Calculated properties

Compound; Space group; Method; Maximum Drude plasma frequency [eV]; Ratio of the highest to the intermediate plasma energy ħω_p
K2NiH5; P4/mmm; r2SCAN+rVV10; 4.70; 6.0
Sc4CI4Cl; C2/m; r2SCAN+rVV10; 2.59; 2.5
TcP2; Pnnm; r2SCAN+rVV10; 4.25; 1.1
BaSn2Ge4; Cmcm; r2SCAN+rVV10; 5.91; 2.4